Calculated properties

Task: estimate the r²SCAN+rVV10 result for Pm-3m TbHg(100) on Fd-3m ZnAl2O4(100) (remark: this method failed a lab check: work of separation).
Answer: work of interfacial separation 4.01 J/m^2

Task: estimate the HSE06 hybrid DFT result for Ta3NbO10 [Cm] (-1.6% biaxial strain in the (001) plane).
Answer: atomic volume 13 Å³ per atom

Q: What does r2SCAN meta-GGA give for Na<sub>2</sub>Er<sub>2</sub>O(BO<sub>3</sub>)<sub>2</sub> [P2<sub>1</sub>/c] (remark: without LO-TO splitting)?
A: The highest Γ-point phonon frequency is 1411 cm-1.

Q: What does HSE06 hybrid DFT give for Ca<sub>2</sub>CuSi [Amm2] (remark: doubtful: it includes the strain energy of another functional's geometry)?
A: The E<sub>f</sub> is -0.3 eV/atom.

Q: What does DFT-LDA give for a neutral native Ca interstitial (Ca<sub>i</sub>) in CaMgCu [P31m] (27-atom cell)?
A: The density of states within about 0.4 eV of the Fermi energy is 0.609 states/eV per atom.

Q: What does r2SCAN meta-GGA give for Sr<sub>3</sub>Tl<sub>2</sub>Pb [Cmmm]?
A: The Pb 6p electron count per atom (filled states) is 3.6 and the centroid of the occupied Pb 6p PDOS (E<sub>F</sub> = 0) is -1.46 eV.

Q: What does r²SCAN+rVV10 give for Li substituting for Fe (Li<sub>Fe</sub>) in β-ferrous sulfate (1 in 8)?
A: The total spin moment m<sub>s</sub> of the cell is 29 μ_B and the largest local spin magnetic moment μ<sub>spin</sub> is 3.649 μ_B.

Task: estimate the r²SCAN+rVV10 result for Cs<sub>2</sub>Cd<sub>3</sub>Te<sub>4</sub> [Ibam].
Answer: E<sub>f</sub> -0.9 eV/atom